Calculated properties

formula  method  barrier height Φ$_{Bn}$ [eV]
Ru(0001) coating on tetragonal zirconia-structured ZrO$_{2}$(001)  r2SCAN+rVV10 with HSE06 band edges  1.64